Simulation summary

formula, symmetry, case, method, result, measured
GdGe₃₉AsSe₃₂S₇, "P1, no. 1", -, r2SCAN, E_f -0.21 eV/atom, -
indium orthoarsenate, "I4₁/a, no. 88", -, PBEsol, bulk elastic modulus 158 GPa, -
Lu₂Ru₃Si₅, "P4/mnc, no. 128", -, r2SCAN, lutetium 5d occupation number per atom 2.4; Lu 5d-band center vs. E_F (occupied states) -3.23 eV; lutetium 4f occupation number per atom 14; Lu 4f-band center vs. E_F (occupied states) -4.90 eV; ruthenium 4d occupation number per atom 7.5; Ru 4d-band center vs. E_F (occupied states) -3.03 eV, -
Hf₆InN, "R3̄, no. 148", (213̄1) face, r2SCAN, specific surface energy 1.87 J/m^2, -
Fm-3m LiI(100) on P41212 TeO2(101), -, -, r2SCAN+rVV10, interfacial work of separation 0.454 J/m^2; minimum atom–atom distance between film and substrate 1.87 angstrom; interface dipole Δ 0.824 eV, -
LiMn₃F₇, "Cmcm, no. 63", -, HSE06, largest unsigned sphere-projected magnetic moment among manganese sites 4.35 Bohr magnetons, -
tetraphosphorus hexasulfide, "P2₁/m, no. 11", -, r2SCAN+D4, E_f -0.20 eV/atom, P2S3 (phase not stated): formation enthalpy -80 kJ/mol
Mg3Cd3Se5Te, P3m1, -2.4% uniaxial strain along [0001], LDA, V/N 27.5 Å³/atom, -
Ca₃HfO₅, "C2/m, no. 12", -, r2SCAN, V/N 14.6 Å³/atom, -
Ti₄V₂In₃N₃, "C2/c, no. 15", -, r2SCAN, net magnetization 0.00 μB/atom, -
Sr2Pd5Ge4, Cmce, -, r2SCAN, V/N 20.0 Å³/atom, -
Ti2VS6, P-1, -, r2SCAN+rVV10, C11 47.9 GPa; C12 21.6 GPa; C13 26.3 GPa; C22 140 GPa; C23 21.0 GPa; C33 109 GPa, -
CaCuIn₂, "Cmcm, no. 63", at 0.5 GPa, r2SCAN, calculated band gap 0.00 eV, -
TlH₂SCl, "Pmma, no. 51", -, r2SCAN+rVV10, EFG tensor eigenvalue V_zz for Tl 10.5 ×10²¹ V/m²; thallium electric field gradient (EFG) asymmetry parameter 0.19; EFG tensor eigenvalue V_zz for H 1.90 ×10²¹ V/m²; hydrogen electric field gradient (EFG) asymmetry parameter 0.15; modulus of the hydrogen nuclear quadrupole coupling e²Qq/h 0.131 MHz; highest nuclear quadrupole resonance frequency of hydrogen 0.103 MHz, -
triclinic In₄Sn₃O₁₂(001) on orthorhombic BaBr₂(001), -, -, r2SCAN+rVV10 with HSE06 band edges, VBM of In₄Sn₃O₁₂ relative to BaBr₂ -0.57 eV; CBM of In₄Sn₃O₁₂ relative to BaBr₂ -2.98 eV, -
Ti₃AuC, "P2₁/m, no. 11", -, r2SCAN, titanium 3d occupation number per atom 2.8; Ti 3d-band center vs. E_F (occupied states) -2.02 eV; gold 5d occupation number per atom 9.5; Au 5d-band center vs. E_F (occupied states) -5.31 eV; carbon 2p occupation number per atom 3.4; C 2p-band center vs. E_F (occupied states) -3.68 eV, -